Calculated properties

PET-OMat-S+D3(BJ) (machine-learned potential) run on monoclinic KRbSrCd2S4 in Cm finished: unit cell volume = 494.8 Å³, number of atoms in the cell = 18
PET-MAD-S 1.6 (machine-learned potential) run on trigonal HgPbBi2 in P3m1 finished: conventional cell volume (Z = 1) = 159.8 Å³, volume per atom = 39.95 Å³
SevenNet-l3i5 (machine-learned potential) run on Sc2OS in R-3m finished: volume of the unit cell (hexagonal axes, 12 atoms) = 167.8 Å³
r²SCAN run on cubic Li9NSe3 in Pm-3m finished: volume of the unit cell (13 atoms) = 183.2 Å³
HSE run on orthorhombic K3RbCd2Cl4Br4 in Amm2 finished: cell volume (28 atoms) = 920.8 Å³, volume per atom = 32.89 Å³
PET-OMat-S (machine-learned potential) run on monoclinic Ga5AlP6 in Pm finished: unit cell volume = 250.5 Å³, number of formula units Z = 1
r²SCAN run on orthorhombic Ir2GaB in Cmcm finished: volume of the conventional unit cell = 198.1 Å³, number of formula units Z = 4
PET-OMat-S (machine-learned potential) run on orthorhombic In4GaP4Bi in Imm2 finished: unit cell volume (20 atoms) = 551.9 Å³
r2SCAN+D3(BJ)-ATM run on C12H4Cl4S4 in P21/c finished: conventional cell volume = 711.0 Å³, number of formula units Z = 2
TPSSh run on rhombohedral Sr2AgP in R-3m finished: cell volume V (hexagonal axes) = 401.9 Å³, number of atoms in the cell = 12
r²SCAN run on tetragonal BiOF in I-4 finished: conventional cell volume (Z = 8) = 387.8 Å³
vdW-DF-cx run on Pt5In in P-62m finished: cell volume (6 atoms) = 95.11 Å³, volume per atom = 15.85 Å³
GGA-PBE run on LuCrB3C in Pbam finished: unit cell volume = 216.7 Å³, number of formula units Z = 4
r²SCAN run on rhombohedral MgSnF6 in R-3 finished: unit cell volume (hexagonal axes) = 321.6 Å³, number of formula units Z = 3
HSEsol run on rhombohedral ZnTa2O6 in R3 finished: unit cell volume (hexagonal axes) = 320.8 Å³, number of formula units Z = 3
GGA-PBE run on orthorhombic Mn2Pd3Si2 in Pbam finished: cell volume = 207.8 Å³, number of atoms in the cell = 14
r²SCAN run on hexagonal RbSc2InS4 in P-6m2 finished: cell volume (8 atoms) = 187.4 Å³
r2SCAN+rVV10 run on AsSI in C2/m finished: unit cell volume = 331.7 Å³, number of atoms in the cell = 12
PET-OMat-S (machine-learned potential) run on tetragonal Ir3Ni in P4/mmm finished: volume of the conventional unit cell = 54.52 Å³, number of formula units Z = 1
MACE-MPA-0 (machine-learned potential) run on monoclinic Sc4ZnSeS2 in P2/m finished: cell volume (Z = 1) = 150.9 Å³
r2SCAN+D3(BJ)-ATM run on Te3O4 in Pmmm finished: unit cell volume (Z = 2) = 302.1 Å³
r²SCAN run on monoclinic Au3Sc2GaO6 in C2/m finished: volume of the unit cell (24 atoms) = 316.8 Å³
r²SCAN run on LaYSi2 in Amm2 finished: unit cell volume = 383.1 Å³, number of atoms in the cell = 16
SevenNet-0 (machine-learned potential) run on monoclinic CaFeO2Cl in C2/m (remark: not the ground state) finished: cell volume V (20 atoms) = 339.3 Å³, volume per atom = 16.97 Å³